Calculated properties

[r²SCAN+rVV10] Rb₂OsBr₄Cl₂ in C2/m, #12: rubidium 4p occupation number per atom = 6.0, barycentre of the filled part of the Rb 4p band referenced to the valence band edge Ev = -10.40 eV, osmium 5d occupation number per atom = 6.2, barycentre of the filled part of the Os 5d band referenced to the valence band edge Ev = -3.36 eV, bromine 4p occupation number per atom = 5.4, barycentre of the filled part of the Br 4p band referenced to the valence band edge Ev = -2.63 eV
[r²SCAN] Y₃PdGe₃ in C2/m, #12: DOS at the Fermi level = 0.42 per eV per atom
[r²SCAN] La₃Au₄Si₄ in Immm, #71: volume = 21.2 Å³ per atom
[r²SCAN] La5Ir3In2 in I213: calculated band-gap energy = 0.00 eV
[r²SCAN] Sr₂EuCu₂GaO₇ in Ima2, #46: E_f = -2.24 eV atom⁻¹
[r²SCAN] Na₅AgF₆ in C2/m, #12: E_above_hull = 14 meV/atom, cohesion energy = 3.77 eV atom⁻¹, ρ = 3.68 g/cm^3
[r²SCAN] BaLa2O4 in C2/c: ⟨q_Bader⟩(Ba) = 1.54 e, ⟨q_Bader⟩(La) = 2.06 e, ⟨q_Bader⟩(O) = -1.42 e
[r²SCAN, of the electrons alone, at long wavelengths] orthorhombic SiAs₂: refractive index anisotropy (Δn) = 0.459, optical index n = 3.202
[HSE06] ordered In₀.₇₅Al₀.₂₅Sb(001) in I-42m, #121, half a plane of In termination above 2 Sb, from the bulk band edges: valence band maximum below the vacuum level = 4.67 eV
[PBE0] VInF₃ in Pm-3m, #221, -3% biaxial (111) strain at constant perpendicular cell length: net magnetic moment μ = 0.00 μB/atom
[r²SCAN shifted to the HSE06 gap] LiSbF₄ in P2₁3, #198: absorption threshold for vertical transitions at α = 10 μm⁻¹ = 6.78 eV, direct-transition absorption coefficient α(589 nm) = 0.00 per μm, photovoltaic efficiency limit of a 0.5 μm film from direct optical transitions = 0.0 %
[r²SCAN] holmium aluminum garnet (Ho₃Al₅O₁₂): volume = 10.7 Å³ per atom
[r²SCAN] Sc₃Mg₃PtAu₂ in P-62m, #189: unscreened Drude plasma frequency ħω_p = 3.54 eV, minimum unscreened plasma energy over polarizations = 2.60 eV, lowest plasmon energy = 4.29 eV, transparency window width above the plasmon energy = 0.00 eV, localized surface plasmon resonance quality factor −ε1/ε2 at 633 nm = 0.58, solar absorptance αs (opaque) = 38 %
[HSE06] SeS₂(100) in P1, #1, S termination above 2 Se, from the bulk band edges: valence band maximum below the vacuum level = 6.14 eV
[r²SCAN] TiCu₂ in Cmcm, #63, calculated at 300 K (remark: metallic, and in good metals electrons carry most of the heat; the lattice part leaves out scattering by electrons, so may be too high): κph ∥ a = 8.9 W/m-K, b-axis lattice thermal conductivity = 8.6 W/m-K, LTC along the c-axis = 7.7 W/m-K
[strained cells' stresses (r²SCAN)] Lu₂TeO₆ in P4₂/mnm, #136: longitudinal elastic modulus (AMSET input) = 291 GPa
[HSE06] Al₂Se₂S in I4₁md, #109: calculated band-gap energy = 3.50 eV
[r²SCAN+rVV10] Ba(O₂)F₃ in P-1, #2: first-neighbor distance r(O–O) = 1.16 Å, shortest O–F distance = 1.85 Å, shortest Ba–F distance = 2.57 Å
[r²SCAN+rVV10 with HSE06 band edges] P-3m1 TiTe2(0001) on P42/mnm MnF2(100) (remark: this method failed a lab check: a barrier's change between two metals on one substrate): Schottky barrier Φn = 2.89 eV, Schottky barrier Φp = 1.93 eV
[evGW0@r²SCAN] BeZnSi2Sb3P in P1: calculated min. direct gap = 1.322 eV
[r²SCAN] CaPd₄B in Pnma, #62: electric field gradient Vzz at Ca = 1.74 ×10²¹ V/m², electric field gradient asymmetry η at the calcium nucleus = 0.79, absolute value of eQV_zz/h at the calcium nucleus = 1.72 MHz, maximum calcium nuclear quadrupole resonance (NQR) frequency = 0.343 MHz, electric field gradient Vzz at B = -0.65 ×10²¹ V/m², electric field gradient asymmetry η at the boron nucleus = 0.66
[PBEsol] Ca2IrPd3Sn4 in P-4m2, Bi substituting for Sn (site 1 of 3), 1 in 16: substitution energy = 0.64 eV
[PBEsol] InAl3Sb4 in P3m1, +3% biaxial strain in the (11-20) plane, other dimensions held: lowest ω_opt(Γ) (< 0 if imaginary) = 33.58 cm-1
[r²SCAN+rVV10] Ti₃Se₂S₄ in P3m1, #156: shortest Ti–S distance = 2.40 Å, shortest Ti–Se distance = 2.55 Å